Computed values

Q: What does rev-vdW-DF2 give for the (10-11) surface of La2Pd6Zn (space group P-3m1) (7.6 Å film)?
A: The density of states within about 0.2 eV of the Fermi level is 0.318 states/eV per atom.

Task: estimate the DFT-r2SCAN result for hexagonal Ti₂Sn(0001) (space group No. 194) (terminated by half a layer of Ti over TiSn).
Answer: tensile surface stress averaged over directions 1.0 N/m

Task: estimate the r²SCAN+rVV10 result for monoclinic ZnGe₂F₆ (space group No. 15).
Answer: mean electron mass 2.20 m_e

Q: What does DFT-r2SCAN give for rhombohedral BiScIn₂O₆ (space group No. 146)?
A: The bulk modulus is 157 GPa.

Task: estimate the DFT (LDA) result for cubic niobium(IV) carbide (space group No. 216).
Answer: density of states within about 0.2 eV of the Fermi level 0.515 states/eV per atom and mean Fermi velocity 5.250 10⁵ m/s

Q: What does r²SCAN+rVV10 give for 12R-lead diiodide?
A: The electron density of states mass is 0.49 m_e, the effective density of conduction states at 300 K is 8.7e+18 per cm³, the distance to the next conduction band is 0.03 eV, the hole mass is 1.1 m_e, the hole density of states mass is 1.1 m_e and the effective density of valence states at 300 K is 2.9e+19 per cm³.

Task: estimate the DFT-r2SCAN result for orthorhombic Sc₂GaSb (space group No. 63).
Answer: computed band gap with spin-orbit coupling 0.00 eV

Task: estimate the DFT-r2SCAN result for hexagonal PuIrSn (space group No. 189).
Answer: plasma frequency 1.11 eV, rms Fermi velocity 1.21 ×10⁵ m/s, resistivity times mean free path 64.6 ×10⁻¹⁶ Ω m², lowest plasma frequency 0.70 eV, highest plasma frequency 1.65 eV and resistivity times mean free path along best axis 36.6 ×10⁻¹⁶ Ω m²

Task: estimate the r²SCAN shifted to the HSE06 gap result for Er(IO3)3 (space group P21/c).
Answer: refractive index at 589 nm (along b) 1.99, refractive index at 589 nm (at 11° from c) 2.03 and refractive index at 589 nm (at 36° from a) 2.10

Q: What does DFT-r2SCAN give for orthorhombic BaAg₇Zn₅ (space group No. 44)?
A: The reflectance (450 nm) is 71 %, the reflectance (550 nm) is 76 %, the reflectance (633 nm) is 78 % and the reflectance (650 nm) is 78 %.

Task: estimate the r²SCAN+rVV10 with HSE06 band edges result for O incorporated on the P sublattice in orthorhombic K₃Na₂SnP₃ (space group No. 64) (at (0.16, 0.22, 0.6), Wyckoff 16g, synthesis conditions most conducive to this defect) (remark: further charges may be stable).
Answer: formation energy with Fermi level in mid gap 1.52 eV

Q: What does r²SCAN+rVV10 give for an orthorhombic Zn₂SnO₄(001) [spinel (100)]/tetragonal BaO₂(001) stack?
A: The work of separation is 0.80 J/m², the shortest distance across is 2.05 Å and the interface dipole is 0.91 eV.